Computed values

formula	space group	functional	remark	result
RbLiSi2O5	No. 18	DFT-r2SCAN	-	cell volume V (36 atoms) 501.8 Å³
NaBaH3	No. 62	DFT-HSE06	-	conventional cell volume (20 atoms) 333.0 Å³; volume per atom 16.65 Å³
HoSbTe3	R3m	r2SCAN+rVV10	-	volume of the conventional unit cell (hexagonal axes, Z = 3) 495.9 Å³; volume per atom 33.06 Å³
cubic inverse perovskite Sr3GeO	-	DFT (LDA)	-	conventional cell volume (Z = 1) 120.2 Å³
K2Li2UTe4	C2/m	r2SCAN+rVV10	-	conventional cell volume 572.4 Å³; number of formula units Z 2
Y2Ni7Zn3	No. 10	DFT-r2SCAN	-	volume of the conventional unit cell (Z = 1) 168.2 Å³
LaPtGaSi	No. 63	mBEEF	-	volume of the unit cell (Z = 4) 321.5 Å³; volume per atom 20.09 Å³
HgSnN2	No. 160	MACE-MPA-0 (machine-learned potential)	-	cell volume (hexagonal axes, Z = 3) 204.0 Å³; volume per atom 17.00 Å³
Mn5(TeO3)4Cl2	No. 14	r2SCAN+U+rVV10	-	unit cell volume (Z = 2) 713.9 Å³; volume per atom 15.52 Å³
BaBiS2F	No. 129	r2SCAN+SOC	-	unit cell volume 249.4 Å³; number of formula units Z 2
ScNi2	Fd-3m	DFT-HSE06	-	unit cell volume (24 atoms) 323.0 Å³; volume per atom 13.46 Å³
SrNb6O16	No. 38	MACE-MPA-0 (machine-learned potential)	-	conventional cell volume 620.8 Å³; number of formula units Z 2; volume per atom 13.49 Å³
Ta16Cu2Au2AlGa3	I422	DFT-r2SCAN	-	volume of the unit cell 815.3 Å³; number of formula units Z 2; volume per atom 16.99 Å³
SnHfO3	R-3	r2SCAN+rVV10	-	unit-cell volume (hexagonal axes) 505.6 Å³; number of atoms in the cell 30
Tl3Rh3NpS8	R-3m	DFT-r2SCAN	-	volume of the conventional unit cell (hexagonal axes, 45 atoms) 990.0 Å³; volume per atom 22.00 Å³
β-HgS	-	DFT (LDA)	-	cell volume (8 atoms) 198.3 Å³
BaAuInGe2	I4mm	DFT-PBEsol	-	cell volume (10 atoms) 239.2 Å³
Ti2MoGe6	No. 21	r2SCAN+D3(BJ)	-	unit cell volume 273.4 Å³; number of formula units Z 2
TaAl2	No. 59	DFT-PBEsol	-	cell volume V 100.1 Å³; number of formula units Z 2
Li2GeO3	Cmc21	HSEsol	-	unit cell volume (Z = 4) 248.6 Å³
Hf2ZrP	No. 86	DFT-r2SCAN	-	volume of the unit cell 613.4 Å³; number of atoms in the cell 32
MgHf2	No. 139	DFT-r2SCAN	-	unit-cell volume 136.0 Å³; number of atoms in the cell 6; volume per atom 22.67 Å³
Ag2Ga3	No. 164	DFT-PBE	-	unit cell volume (5 atoms) 98.12 Å³; volume per atom 19.62 Å³
Th7Rh3	No. 186	vdW-DF2	-	cell volume (Z = 2) 607.6 Å³
rhombohedral WS2	-	rVV10	-	volume of the unit cell (hexagonal axes, Z = 3) 167.1 Å³; volume per atom 18.56 Å³
Ti2Si	P-62m	DFT-r2SCAN	-	unit-cell volume (9 atoms) 141.0 Å³
SnPbTe2	No. 129	DFT (LDA)	-	unit-cell volume 249.6 Å³; number of atoms in the cell 8
NaB15	No. 74	r2SCAN+D4	-	unit cell volume 500.5 Å³; number of formula units Z 4; volume per atom 7.820 Å³
YbReMnSb2	No. 156	MS2	doubtful	unit cell volume 111.6 Å³; number of formula units Z 1
RaAlSiH	P3m1	r2SCANh	-	unit cell volume 89.96 Å³; number of atoms in the cell 4; volume per atom 22.49 Å³
AlBP2	P3m1	SevenNet-l3i5 (machine-learned potential)	-	unit-cell volume 63.00 Å³; number of atoms in the cell 4; volume per atom 15.75 Å³
RuNiAl	No. 156	DFT (LDA)	-	unit cell volume 75.56 Å³; number of formula units Z 2